1. Cl6Cs2FeRb (space group Fm-3m, No. 225): r2SCAN+U+rVV10 unit cell volume (40 atoms) 1274 Å³
2. AlCo5IrMo (space group Amm2, No. 38): PBEsol volume of the conventional unit cell (Z = 2) 184.0 Å³
3. MgPt5Al4 (space group P4/mmm): HSE06 conventional cell volume 147.0 Å³, number of atoms in the cell 10
4. IrPt (space group R-3m, No. 166): PET-OMat-S (machine-learned potential) conventional cell volume (hexagonal axes) 180.6 Å³, number of atoms in the cell 12
5. Ga9NSb8 (space group P1, No. 1): r2SCAN conventional cell volume (Z = 3) 1439 Å³
6. AlGaIn2N4 (space group C2, No. 5): PBEsol (remark: doubtful: it relaxed to a cell whose proportions differ from the given one's by over 8%) unit cell volume 207.8 Å³, number of formula units Z 2
7. CsCaSbBr6 (space group P312): PBEsol conventional cell volume (Z = 1) 371.1 Å³
8. CuAu-ordered AsGa2P (space group P-4m2, No. 115): PBE+D3(BJ) unit cell volume 86.31 Å³, number of formula units Z 1
9. C10H8N6 (space group P21): r2SCAN+rVV10 unit cell volume (48 atoms) 446.4 Å³, volume per atom 9.300 Å³
10. AgPdSbSn (space group P3m1, No. 156): PET-MAD-S 1.6 (machine-learned potential) conventional cell volume 88.76 Å³, number of atoms in the cell 4
11. CsRb2ReO4 (space group I-4): r2SCAN unit cell volume (16 atoms) 353.4 Å³, volume per atom 22.09 Å³
12. At2Ba (space group P-3m1, No. 164): PET-MAD-S 1.6+D3(BJ) (machine-learned potential) volume of the unit cell 169.0 Å³, number of formula units Z 1, volume per atom 56.32 Å³
13. BaNb6S8 (space group R-3, No. 148): PBE unit-cell volume (hexagonal axes, 45 atoms) 937.3 Å³
14. Fe2Ti3N3 (space group I4/mmm): r2SCAN unit cell volume 163.5 Å³, number of formula units Z 2
15. Co2Mn3O8 (space group P63mc, No. 186): SevenNet-l3i5 (machine-learned potential) (remark: not the ground state) unit cell volume 277.7 Å³, number of formula units Z 2
16. hexagonal boron nitride: r2SCAN+rVV10 unit cell volume 35.39 Å³, number of formula units Z 2